First-principles data

With r2SCAN+SOC, we obtain for Ge4SnSi2C (space group Pm) an atomic volume of 20.2 Å³ per atom.
With rev-vdW-DF2, we obtain for NbTa2Mo (space group Fm-3m) an atomic volume of 17.2 Å³ per atom.
Calculations on Cd3Zn3SeTe5 (space group P3m1) (ε_[0001] = +3%, uniaxial) with HSE yield an atomic volume of 31.6 Å³ per atom.
With PBEsol+D3(BJ), we obtain for LiCd2InTe4 (space group I-42m) an atomic volume of 31.6 Å³ per atom.
With GGA-PBEsol, we obtain for PbPr2Sc2O7 (space group I4/mmm) (under 6 GPa pressure) an atomic volume of 13.2 Å³ per atom.
Calculations on RbCaLuF6 (space group P-6) with r²SCAN yield an atomic volume of 13.6 Å³ per atom.
With r²SCAN, we obtain for CaNi2SiP (space group I4mm) an atomic volume of 14.6 Å³ per atom.
Calculations on TiV2Mn (space group Fm-3m) with GGA-PBEsol yield an atomic volume of 12.7 Å³ per atom.
With r²SCAN, we obtain for double perovskite Sr2AlSbO6 an atomic volume of 11.7 Å³ per atom.
Calculations on RuRhIn2 (space group Fm-3m) with r²SCAN yield an atomic volume of 16.4 Å³ per atom.
With r²SCAN, we obtain for Y3MgNi2 (space group P4/mmm) an atomic volume of 22.1 Å³ per atom.
With r²SCAN, we obtain for SrCaGa3 (space group Cmcm) an atomic volume of 26.0 Å³ per atom.
With r²SCAN, we obtain for CdTiN2 (space group R-3m) an atomic volume of 11.3 Å³ per atom.
Calculations on FrNb3O8 (space group Cmcm) with r²SCAN yield an atomic volume of 16.7 Å³ per atom.
With r²SCAN, we obtain for K2SiS4 (space group C2/c) an atomic volume of 27.8 Å³ per atom.
Calculations on BaPdZnAs2 (space group I-4m2) with r²SCAN yield an atomic volume of 22.3 Å³ per atom.